Calculated properties

According to r2SCAN, rubidium tetrafluoroborate [Pnma] has a computed least direct gap of 8.98 eV. According to r2SCAN+D4, scandium oxyhydroxide [Cmc2₁] has a computed least direct gap of 5.01 eV. At the HSE06 level, NaTlIn₂Se₄ [P6̄m2] shows a computed least direct gap of 1.75 eV. At the HSE06 level, RaPa2O6 [P4/mmm] shows a computed least direct gap of 4.93 eV. At the HSE06 level, NaYBe₂F₈ [I4̄] shows a computed least direct gap of 10.25 eV, a density of 3.65 g/cm³ and an energy above competing phases of 30 meV/atom. According to r2SCANh, NaInSe2 [R-3m] has a computed least direct gap of 2.28 eV, a density of 5.13 g/cm³ and an energy above competing phases of -41 meV/atom. According to HSE06, MgZnTaN3 [C2/m] has a computed least direct gap of 2.34 eV, a density of 8.31 g/cm³ and an energy above competing phases of 82 meV/atom. According to r2SCAN+rVV10, K2PdF6 [P-3m1] has a computed least direct gap of 2.60 eV. At the HSE06 level, GeAs₂Te₄ [R3̄m] shows a computed least direct gap of 0.68 eV. According to HSE06, ordered Ga₀.₅Al₀.₅Br₂ [I4̄2m] has a computed least direct gap of 4.49 eV. At the HSE06 level, NaLaTiO4 [P4/nmm] shows a computed least direct gap of 4.37 eV, a density of 4.93 g/cm³ and an energy above competing phases of 16 meV/atom. At the r2SCAN level, CsSb3O4I2 [P1] shows a computed least direct gap of 2.49 eV.